Calculated properties

Pt3Sn (111)/BaO-terminated BaTiO3 (001) (cubic perovskite structure) by r²SCAN+rVV10 (remark: the interface didn't stay intact; this method failed a lab check: a work of adhesion's change between two substrates) => W_sep 0.91 J/m^2, work of adhesion (capped at twice the metal surface energy) 0.91 J/m^2, Young–Dupré contact angle 118 degrees
I4/mcm Ta2Si (211)/F-43m InSb (110) by r²SCAN+rVV10 (remark: this method failed a lab check: work of separation) => W_sep 1.81 J/m^2
C2/c SrSiO3 (10-1)/P-4m2 HgCdTe2 (100) [zincblende (110)] by r²SCAN+rVV10 => W_sep 0.63 J/m^2, minimum interfacial distance 2.20 Å, dipole-induced potential shift at the interface -0.33 eV
Fm-3m KI(100) on R-3m Ge4As2Te7(0001) by r²SCAN+rVV10 => W_sep 0.22 J/m^2, minimum interfacial distance 3.86 Å, dipole-induced potential shift at the interface -0.18 eV
Cmcm ZrSi(001) on P-3m1 Ge2As2Te5(0001) by r²SCAN+rVV10 (remark: this method failed a lab check: work of separation) => W_sep 1.15 J/m^2
Fm-3m SrS(100) on I4/mmm Ba3In2O6(001) by r²SCAN+rVV10 => W_sep 1.32 J/m^2, minimum interfacial distance 2.53 Å, dipole-induced potential shift at the interface 1.06 eV
P63mc BeO (10-10)/P-3c1 Mg4Ta2O9 (0001) by r²SCAN+rVV10 => W_sep 1.60 J/m^2, minimum interfacial distance 1.70 Å, dipole-induced potential shift at the interface 1.29 eV
R32 Ni3Se2 (01-12)/P63/mmc BaAgP (10-10) by r²SCAN+rVV10 (remark: this method failed a lab check: work of separation) => W_sep 1.41 J/m^2
Fm-3m ZrN(100) on Fm-3m LiF(100) by r²SCAN+rVV10 (remark: this method failed a lab check: work of separation) => W_sep 0.422 J/m^2
P63/mmc RhTe (10-10)/Fm-3m GeTe (100) by r²SCAN+rVV10 (remark: this method failed a lab check: work of separation) => W_sep 0.49 J/m^2
Pm-3m CoGa (110)/P21/c La2SiO5 (100) by r²SCAN+rVV10 (remark: this method failed a lab check: work of separation) => W_sep 0.81 J/m^2
Fm-3m Rh (111)/P63/mmc Ru (0001) by r²SCAN+rVV10 => W_sep 5.88 J/m^2, minimum interfacial distance 2.65 Å, Φ(Rh) − Φ(Ru) 0.08 eV